Computed values

Crystal & Space group & Theory & Mean imaginary part of the interband dielectric function from 800 to 2500 nm \\
\hline
Mg2PdAu4 & I4/mmm & r2SCAN & 55 \\